[HSE06 with spin–orbit coupling] MgB2C2 (Pnnm), free holes: largest ratio of power factor to scattering time at room temperature = 5.8 ×10¹⁰ W/(m K² s), largest ratio of power factor to scattering time at 600 K = 28 ×10¹⁰ W/(m K² s), largest ratio of power factor to scattering time at 900 K = 65 ×10¹⁰ W/(m K² s)
[r2SCAN with spin–orbit coupling] Bi4PbTe7 (P-3m1), free holes (remark: The undoped crystal's own electrons and holes change the coefficient by 10 μV/K or more up to 10¹⁹ per cm³ at 300 K, up to 10²⁰ at 600 K and up to 10²⁰ at 900 K, and the second set's often at heavier doping and lower temperature too. Those values hang on the gap, and on giving electrons and holes the same relaxation time. r2SCAN usually makes a gap too narrow. HSE06 gives these bands a gap of 0.07 eV): largest ratio of power factor to scattering time at room temperature = 13 ×10¹⁰ W/(m K² s)
[HSE06 with spin–orbit coupling] RbNaMgP2O7 (Cmc21), holes: largest ratio of power factor to scattering time at room temperature = 16 ×10¹⁰ W/(m K² s), largest ratio of power factor to scattering time at 600 K = 19 ×10¹⁰ W/(m K² s), largest ratio of power factor to scattering time at 900 K = 21 ×10¹⁰ W/(m K² s)
[r2SCAN with spin–orbit coupling] BaBi4O6Br2 (I4/mmm), electrons (remark: The undoped crystal's own electrons and holes change the coefficient by 10 μV/K or more up to 10²⁰ per cm³ at 300 K, up to 10²⁰ at 600 K and up to 10²⁰ at 900 K, and the second set's often at heavier doping and lower temperature too. Those values hang on the overlap, and on giving electrons and holes the same relaxation time. r2SCAN can close a real gap): largest ratio of power factor to scattering time at room temperature = 0.59 ×10¹⁰ W/(m K² s), largest ratio of power factor to scattering time at 600 K = 1.9 ×10¹⁰ W/(m K² s), largest ratio of power factor to scattering time at 900 K = 4.6 ×10¹⁰ W/(m K² s)
[HSE06 with spin–orbit coupling] SiAsSe3 (R-3), free holes: largest ratio of power factor to scattering time at room temperature = 6.3 ×10¹⁰ W/(m K² s), largest ratio of power factor to scattering time at 600 K = 15 ×10¹⁰ W/(m K² s), largest ratio of power factor to scattering time at 900 K = 24 ×10¹⁰ W/(m K² s)
[r2SCAN with spin–orbit coupling] Nb7TaLi8O24 (R3), free holes: largest ratio of power factor to scattering time at room temperature = 13 ×10¹⁰ W/(m K² s), largest ratio of power factor to scattering time at 600 K = 21 ×10¹⁰ W/(m K² s), largest ratio of power factor to scattering time at 900 K = 26 ×10¹⁰ W/(m K² s)
[HSE06 with spin–orbit coupling] bixbyite indium sesquioxide (Ia-3), electron carriers: largest ratio of power factor to scattering time at room temperature = 1.9 ×10¹⁰ W/(m K² s), largest ratio of power factor to scattering time at 600 K = 5.4 ×10¹⁰ W/(m K² s), largest ratio of power factor to scattering time at 900 K = 9.7 ×10¹⁰ W/(m K² s)
[r2SCAN with spin–orbit coupling] TaLaS4 (I41/amd), free holes: largest ratio of power factor to scattering time at room temperature = 10 ×10¹⁰ W/(m K² s), largest ratio of power factor to scattering time at 600 K = 21 ×10¹⁰ W/(m K² s), largest ratio of power factor to scattering time at 900 K = 31 ×10¹⁰ W/(m K² s)